Crystal & Symmetry & Theory & DOS at E$_F$ [per eV per atom] \\
\hline
TcBe22 & Fd-3m & r²SCAN & 0.14 \\